DFT results

Calculations on monoclinic ZnCu<sub>2</sub>SiSe<sub>2</sub>S<sub>2</sub> in C2, No. 5 with r2SCAN yield a total spin moment per formula unit of 0.00 μB. Calculations on triclinic MoNbSeS<sub>2</sub> in P-1, No. 2 with r2SCAN yield a total spin moment per formula unit of 0.00 μB. Calculations on monoclinic sodium titanium oxide Na<sub>6</sub>Ti<sub>2</sub>O<sub>7</sub> in P2/c, No. 13 with r2SCAN yield a total spin moment per formula unit of 0.00 μB. Calculations on cubic Tl<sub>2</sub>ICl in Fm-3m, No. 225 with r2SCAN+rVV10 yield a total spin moment per formula unit of 0.00 μB. With r2SCAN, we obtain for monoclinic yttrium germanide Y<sub>3</sub>Ge<sub>7</sub> in C2/m, No. 12 a total spin moment per formula unit of 0.00 μB. With PBEsol, we obtain for CoPt4 in I4/mmm a total spin moment per formula unit of 0.00 μB. Calculations on β-potassium bismuth sulfide with r2SCAN yield a total spin moment per formula unit of 0.00 μB. With HSE06, we obtain for orthorhombic Ir<sub>2</sub>RbCs<sub>3</sub>Cl<sub>2</sub>Br<sub>10</sub> in Pmm2, No. 25 (remark: another spin order may be lower) a total spin moment per formula unit of 2.00 μB. With r2SCANh, we obtain for monoclinic sodium indium rhodium sulfide Na<sub>3</sub>In<sub>2</sub>RhS<sub>6</sub> in C2/m, No. 12 a total spin moment per formula unit of 0.00 μB. Calculations on Mn2MoN3 in Cmcm with PBE yield a total spin moment per formula unit of 0.00 μB. With PBE, we obtain for NiAs-type manganese selenide in P6<sub>3</sub>/mmc, No. 194 a total spin moment per formula unit of 0.00 μB. With r2SCAN, we obtain for orthorhombic Mn<sub>23</sub>B<sub>2</sub>C<sub>4</sub> in Imm2, No. 44 a total spin moment per formula unit of 0.45 μB. With r2SCAN+rVV10, we obtain for rhombohedral lithium magnesium germanide Li<sub>3</sub>MgGe in R3m, No. 160 a total spin moment per formula unit of 0.00 μB. With r2SCAN, we obtain for η6-Sn<sub>4</sub>Cu<sub>5</sub> in C2, No. 5 a total spin moment per formula unit of 0.00 μB. With r2SCAN+rVV10, we obtain for CsTlSnSe3 in P-1 a total spin moment per formula unit of 0.00 μB. With r2SCAN+rVV10, we obtain for Bi2Mg9Te6 in C2 a total spin moment per formula unit of 0.00 μB. Calculations on orthorhombic Mo<sub>4</sub>C<sub>15</sub>O<sub>4</sub>N<sub>3</sub>Cl<sub>8</sub> in Amm2, No. 38 with r2SCAN+rVV10 (remark: the magnetic order is undecided) yield a total spin moment per formula unit of 0.61 μB. Calculations on monoclinic Ru<sub>2</sub>Ga<sub>2</sub>Cu<sub>3</sub>CaO<sub>12</sub> in C2/m, No. 12 with r2SCAN yield a total spin moment per formula unit of 3.0 μB. With PBEsol, we obtain for tetragonal sodium bismuth ruthenium oxide NaBiRu<sub>2</sub>O<sub>6</sub> in P4mm, No. 99 (remark: doubtful) a total spin moment per formula unit of 0.00 μB. With r2SCAN, we obtain for RhCo2 in P4/nmm (remark: another spin order may be lower) a total spin moment per formula unit of 4.45 μB. Calculations on tetragonal europium nickel arsenide EuNi<sub>2</sub>As<sub>2</sub> in I4/mmm, No. 139 with SCAN (remark: other calculations of this phase find no net moment) yield a total spin moment per formula unit of 6.88 μB. With r2SCAN, we obtain for CdZn2O3 in Cmc21 a total spin moment per formula unit of 0.00 μB. With r2SCAN+rVV10, we obtain for tetragonal intermetallic Ir<sub>5</sub>Co<sub>3</sub> in P4/mmm, No. 123 (remark: another spin order may be lower) a total spin moment per formula unit of 6.28 μB. Calculations on double perovskite MoMnBa<sub>2</sub>O<sub>6</sub> with r2SCAN+U yield a total spin moment per formula unit of 0.00 μB.